Computed values

Formula; Space group; Functional; Result
BaZnSi; P6_3/mmc, hexagonal; r²SCAN; "plasma energy ħω_p 2.1 eV; v_F,rms 0.47 ×10⁶ m/s; spin-summed density of states at the Fermi energy 0.21 per eV per atom; λ 0.22; transport electron-phonon coupling constant 0.23; energy below which phonons contribute 50% of the transport coupling constant λ_tr 18 meV"
Zr5ZnSb3; P63/mcm; PBEsol with spin–orbit coupling; "plasma energy ħω_p 2.5 eV; v_F,rms 0.31 ×10⁶ m/s; Allen–Dynes logarithmically averaged phonon energy 17 meV; λ-weighted rms phonon frequency √⟨ω²⟩ 19 meV; electron-phonon coupling constant λ times mean square phonon energy 96 meV²; phonon energy at 50% of the integrated e-ph coupling strength λ 18 meV"
D022 TaAl3; I4/mmm; r²SCAN; "plasma energy ħω_p 1.9 eV; v_F,rms 0.31 ×10⁶ m/s; Allen–Dynes logarithmically averaged phonon energy 29 meV; λ-weighted rms phonon frequency √⟨ω²⟩ 34 meV; electron-phonon coupling constant λ times mean square phonon energy 150 meV²; phonon energy at 50% of the integrated e-ph coupling strength λ 36 meV"
Y2Pd2In; P4/mbm, tetragonal; r²SCAN; "plasma energy ħω_p 3.6 eV; v_F,rms 0.45 ×10⁶ m/s; spin-summed density of states at the Fermi energy 0.52 per eV per atom; transport electron-phonon coupling constant 0.45; energy below which phonons contribute 50% of the transport coupling constant λ_tr 10 meV; phonon energy at 50% accumulation of the 77 K electrical resistivity 9.7 meV"
ScSn2; I41/amd; PBEsol with spin–orbit coupling; "plasma energy ħω_p 4.1 eV; v_F,rms 0.55 ×10⁶ m/s; spin-summed density of states at the Fermi energy 0.49 per eV per atom; λ 0.40; transport electron-phonon coupling constant 0.41; energy below which phonons contribute 50% of the transport coupling constant λ_tr 14 meV"
D022 TaNi3; I4/mmm, tetragonal; PBEsol with spin–orbit coupling; "plasma energy ħω_p 4.3 eV; v_F,rms 0.46 ×10⁶ m/s; Allen–Dynes logarithmically averaged phonon energy 20 meV; λ-weighted rms phonon frequency √⟨ω²⟩ 22 meV; electron-phonon coupling constant λ times mean square phonon energy 79 meV²; phonon energy at 50% of the integrated e-ph coupling strength λ 22 meV"
ThRh2B2C; I4/mmm; PBEsol with spin–orbit coupling; "plasma energy ħω_p 4.3 eV; v_F,rms 0.68 ×10⁶ m/s; Allen–Dynes logarithmically averaged phonon energy 23 meV; λ-weighted rms phonon frequency √⟨ω²⟩ 41 meV; electron-phonon coupling constant λ times mean square phonon energy 410 meV²; phonon energy at 50% of the integrated e-ph coupling strength λ 19 meV"
BaRuP; P4/nmm, tetragonal; r²SCAN; "plasma energy ħω_p 2.4 eV; v_F,rms 0.31 ×10⁶ m/s; spin-summed density of states at the Fermi energy 0.62 per eV per atom; λ 0.24; transport electron-phonon coupling constant 0.26; energy below which phonons contribute 50% of the transport coupling constant λ_tr 11 meV"
Ni2ZrSb; P6_3/mmc, hexagonal; r²SCAN; "plasma energy ħω_p 3.2 eV; v_F,rms 0.28 ×10⁶ m/s; spin-summed density of states at the Fermi energy 0.77 per eV per atom; λ 0.52; transport electron-phonon coupling constant 0.57; energy below which phonons contribute 50% of the transport coupling constant λ_tr 15 meV"
Sc3Mg3PdPt2; P-62m; PBEsol with spin–orbit coupling; "ω_p (E ∥ a) 2.2 eV; ω_p (E ∥ c) 3.8 eV"
C15 CaAl2; Fd-3m; r²SCAN; "plasma energy ħω_p 6.0 eV; v_F,rms 0.85 ×10⁶ m/s; spin-summed density of states at the Fermi energy 0.41 per eV per atom; λ 0.34; transport electron-phonon coupling constant 0.33; energy below which phonons contribute 50% of the transport coupling constant λ_tr 26 meV"
La3InGa2; P4/mmm, tetragonal; r²SCAN; "plasma energy ħω_p 3.3 eV; v_F,rms 0.53 ×10⁶ m/s; spin-summed density of states at the Fermi energy 0.42 per eV per atom; λ 0.36; transport electron-phonon coupling constant 0.43; energy below which phonons contribute 50% of the transport coupling constant λ_tr 6.3 meV"
Ni2SbTe2; P6_3/mmc, hexagonal; PBEsol with spin–orbit coupling; "plasma energy ħω_p 3.9 eV; v_F,rms 0.51 ×10⁶ m/s; spin-summed density of states at the Fermi energy 0.44 per eV per atom; λ 0.27; transport electron-phonon coupling constant 0.27; energy below which phonons contribute 50% of the transport coupling constant λ_tr 13 meV"
B2 YZn; -; r²SCAN; "plasma energy ħω_p 4.5 eV; v_F,rms 0.44 ×10⁶ m/s; Allen–Dynes logarithmically averaged phonon energy 13 meV; λ-weighted rms phonon frequency √⟨ω²⟩ 14 meV; electron-phonon coupling constant λ times mean square phonon energy 110 meV²; phonon energy at 50% of the integrated e-ph coupling strength λ 14 meV"